DFT results

BaAuNiSn2 (space group P4/nmm), (100) surface, 9.4 Å thick layer
functional: SCAN+rVV10
remark: doubtful
density of states within about 0.2 eV of the Fermi level: 0.703 states/eV per atom

Mg3SeS2 (space group Cmcm)
functional: DFT (r2SCAN)
mean distance from S to its 6 nearest neighbours: 2.630 Å

TiNiAl (space group Cmcm)
functional: DFT (r2SCAN)
net moment: 0.35 μB per atom

Y3CoSi2 (space group Pnma)
functional: DFT (r2SCAN)
bulk modulus: 78 GPa

Na2Er2O(BO3)2 (space group P2_1/c)
functional: DFT (r2SCAN)
electrons per atom (filled shells, Er 5d): 1.2
band centre from the valence band top (filled shells, Er 5d): -2.74 eV
electrons per atom (filled shells, B 2p): 1.1
band centre from the valence band top (filled shells, B 2p): -4.32 eV
electrons per atom (filled shells, O 2p): 5.0
band centre from the valence band top (filled shells, O 2p): -2.34 eV

RbK2Gd(AsO4)2 (space group P-3m1)
functional: DFT (r2SCAN)
electron density of states mass: 0.84 m_e
effective density of conduction states at 300 K: 1.9e+19 per cm³
distance to the next conduction band of its spin: 1.07 eV
distance to the conduction bottom of the other spin: 0.10 eV
hole mass: 5.3 m_e
hole density of states mass: 3.8 m_e

scandium oxide (space group R-3c), n-type carriers
functional: HSE06 + spin-orbit coupling
Seebeck coefficient at 900 K (doping 1e+18 per cm³): -866 μV/K
Seebeck coefficient at 900 K (doping 1e+19 per cm³): -668 μV/K
Seebeck coefficient at 900 K (doping 1e+20 per cm³): -469 μV/K
Seebeck coefficient at 900 K (doping 1e+21 per cm³): -272 μV/K

CeInCl4 (space group C2/c)
functional: r2SCAN+U
energy above hull: 50 meV/atom
density: 3.31 g/cm³

Hg2Zn3S3Te2 (space group R3m)
functional: hybrid DFT (HSE06)
theoretical smallest direct gap: 0.650 eV

Ba2Zn4AlGaGe2 (space group Amm2), in the Ba2Zn4AlGaSn2 lattice
functional: DFT (PBEsol)
lowest optical phonon at the zone centre (negative if imaginary): 44.75 cm⁻¹

BaZrPbO5 (space group C2/c)
functional: HLE17
median energy of the optical transitions: 6.150 eV

TaNbGe2As2 (space group P4mm)
functional: DFT (r2SCAN)
colour CIELAB (L*): 75
colour CIELAB (a*): 0.00
colour CIELAB (b*): -2
colour CIELAB (C*): 2

Hf2RuGa2 (space group P4/mbm)
functional: DFT (r2SCAN)
theoretical band gap: 0.00 eV

YZr2Ga2 (space group P4/mbm)
functional: DFT (r2SCAN)
field gradient Vzz (Ga): -3.20 ×10²¹ V/m²
field gradient's asymmetry (Ga): 0.08
quadrupole coupling size (Ga): 13.2 MHz
highest NQR line (Ga): 6.63 MHz

La2PdPtSn4 (space group Pm)
functional: DFT (r2SCAN)
reflectance (450 nm): 48 %
reflectance (550 nm): 50 %
reflectance (633 nm): 51 %
reflectance (650 nm): 51 %

BaMnAsF (space group P4/nmm), T/K = 600
functional: DFT (r2SCAN)
frequency below which heat is carried (50%): 52 cm-1
frequency below which heat is carried (90%): 118 cm-1

CePtGe2 (space group Immm)
functional: DFT (r2SCAN)
states at Fermi level with spin-orbit coupling: 0.55 per eV per atom

AgIn2AsSe2 (space group I-4m2)
functional: DFT (r2SCAN)
shear modulus: 17 GPa
Young's modulus: 47 GPa

half-Heusler TaIrGe, +2% biaxial strain parallel to (110)
functional: PET-MAD-S 1.6 (machine-learned potential)
energy relative to the unstrained cell: 14.30 meV/atom
mean in-plane stress, positive in tension: 6.144 GPa

YBiSe3 (space group P2_1/m)
functional: r2SCAN+rVV10 shifted to the HSE06 gap
theoretical onset above band gap: 0.10 eV
onset of direct absorption at 10 per μm: 2.46 eV
direct absorption at 589 nm: 1.2 per μm
efficiency of an ideal solar cell 0.5 μm thick by direct absorption: 20.5 %

Ni2RhCu5 (space group C2/m)
functional: DFT (r2SCAN)
resistivity times mean free path along worst axis: 18.4 ×10⁻¹⁶ Ω m²

Cu2GeTe3(010) [Imm2] on PtP2(100) [Pa-3]
functional: r2SCAN+rVV10
shortest distance across: 2.23 Å
interface dipole: -0.71 eV

Ca2La3Ru (space group Immm)
functional: DFT (r2SCAN)
wavelength (dip in reflectance): 420 nm
reflectance (dip in reflectance): 44 %

NaRu(CO3)2 (space group R-3)
functional: DFT (r2SCAN)
electron mass (in the ab plane): 6.2 m_e